Calculated properties

According to DFT-r2SCAN, ordered Hf0.25Zr0.75P (Pm-3m, #221) has an interband contribution to ε2 at 0.5 eV of 32, an interband contribution to ε2 at 0.75 eV of 16, an interband contribution to ε2 at 1 eV of 12, an interband contribution to ε2 at 1.25 eV of 9.9, an interband contribution to ε2 at 1.5 eV of 7.3 and an interband contribution to ε2 at 2 eV of 6.4.
According to DFT-r2SCAN, Mg4AgAu2 (R-3m) has an interband contribution to ε2 at 0.5 eV of 52, an interband contribution to ε2 at 0.75 eV of 62, an interband contribution to ε2 at 1 eV of 62, an interband contribution to ε2 at 1.25 eV of 36, an interband contribution to ε2 at 1.5 eV of 20 and an interband contribution to ε2 at 2 eV of 9.6.
According to r2SCAN+rVV10, Pd2Te3 (R-3m, #166) has an interband contribution to ε2 at 0.5 eV of 88, an interband contribution to ε2 at 0.75 eV of 79, an interband contribution to ε2 at 1 eV of 53, an interband contribution to ε2 at 1.25 eV of 36, an interband contribution to ε2 at 1.5 eV of 29 and an interband contribution to ε2 at 2 eV of 14.
According to r2SCAN+rVV10, La4YSe5 (I4/m, #87) has an interband contribution to ε2 at 3 eV of 1.6 and an interband contribution to ε2 at 5 eV of 7.0.
According to r2SCAN+rVV10, MgAgBi (R3m, #160) has an interband contribution to ε2 at 0.5 eV of 14, an interband contribution to ε2 at 0.75 eV of 8.7, an interband contribution to ε2 at 1 eV of 18, an interband contribution to ε2 at 1.25 eV of 26, an interband contribution to ε2 at 1.5 eV of 37 and an interband contribution to ε2 at 2 eV of 24.
At the DFT-r2SCAN level, CaAg2 (Cmcm, #63) shows an interband contribution to ε2 at 3 eV of 2.3 and an interband contribution to ε2 at 5 eV of 4.0.
According to DFT-r2SCAN, AgCu2SiS4 (I-42m, #121) has an interband contribution to ε2 at 3 eV of 0.27 and an interband contribution to ε2 at 5 eV of 8.7.
At the r2SCAN+rVV10 level, simple cubic Sb shows an interband contribution to ε2 at 0.5 eV of 48, an interband contribution to ε2 at 0.75 eV of 23, an interband contribution to ε2 at 1 eV of 35, an interband contribution to ε2 at 1.25 eV of 61, an interband contribution to ε2 at 1.5 eV of 23 and an interband contribution to ε2 at 2 eV of 7.3.